Computed values

Crystal & Space group & Theory & Energy above the convex hull [meV atom⁻¹] & Cohesive energy (E$_{coh}$) [eV atom⁻¹] & Total density of states (TDOS) at E$_{F}$ [per eV per atom] & Unenhanced Sommerfeld coefficient γ [mJ/(mol K²)] & Mass density [g/cm³] & Spin-orbit-corrected formation energy per atom [eV atom⁻¹] \\
\hline
TiAu$_{2}$Zn$_{3}$ & #12 & r2SCAN meta-GGA & 37 & 2.92 & 0.35 & 4.98 & 10.97 & -0.289 \\